DFT results

At the PET-OMat-S (machine-learned potential) level, luzonite-type In3GaAs4 in P-43m shows a cell volume (8 atoms) of 225.1 Å³. At the r2SCAN+U level, Gd$_{3}$CuO$_{6}$ in P$\bar{1}$, no. 2 shows a volume of the conventional unit cell (Z = 1) of 133.7 Å³.